Calculated properties

Nb2AgCo3 (R-3m) / PBEsol / volume: 13.4 Å^3/atom
NaCuCd2F8 (Cmmm) / r2SCAN / volume: 13.7 Å^3/atom
full-Heusler AlFeCo2, +1.5% uniaxial strain along [111], other dimensions held / r2SCAN / lowest Γ-point phonon frequency excluding acoustic modes (imaginary reported as negative): 239.5 cm⁻¹
Cu2SiTe3 (Cm) / optPBE-vdW / electronic DOS in a window of about ±0.4 eV centered on the Fermi energy: 0.219 states/eV per atom
SrMg(110)/LiOH(001) junction / r2SCAN+rVV10 (remark: this method failed a lab check: work of separation) / work of interfacial separation: 0.40 J/m²
monolayer α-In2Se3 (tetrahedral In down) on Cd(10-10) / r2SCAN+rVV10 / E_vac(with sheet) − E_vac(without sheet): 1.35 eV
InAu2Ca (P4/mmm) / HSE06 / elastic constant C13: 52.73 GPa / elastic constant C33: 90.49 GPa / elastic constant C44: 24.20 GPa / Voigt-Reuss-Hill Poisson ratio ν_VRH: 0.341 / aggregate compressional wave velocity VP: 3.026 km/s / vt (polycrystal): 1.488 km/s
AlTlAgCuS4 (I-4) / PET-OMat-S (machine-learned potential) / ΔEf: -0.49 eV/atom
(100)-oriented Sn2CaSrO6 surface (Pmn2_1), top layer SrCaO2, then 2 O and, on the other side, top layer 2 O, then 2 Sn / r2SCAN / avg. surface energy γs: 1.34 J/m² / filled surface-state level above Ev: 0.15 eV / energy separation of unfilled surface states below the conduction-band bottom: 0.96 eV / average isotropic surface stress (positive = tensile): 1.9 N/m
beta-Ga2O3 / derived from the RPA on formation and cohesion (on r2SCAN's orbitals) / ΔEf per O atom (RPA): -3.58 eV
InSc2YN4 (I4/mmm) / r2SCAN / lowest Γ-point phonon frequency excluding acoustic modes (imaginary reported as negative): 143.2 cm⁻¹ / lattice thermal conductivity at 300 K, averaged over x, y and z: 8.242 W/mK / lattice thermal conductivity perpendicular to the c axis at 300 K: 8.671 W/mK / phonon thermal conductivity along the c-axis at 300 K: 7.385 W/mK / average κL at 300 K (isotopically pure): 8.245 W/mK
RuMoGe (P-6m2) / PET-MAD-S 1.6 (machine-learned potential) / lowest Γ-point phonon frequency excluding acoustic modes (imaginary reported as negative): 94.10 cm⁻¹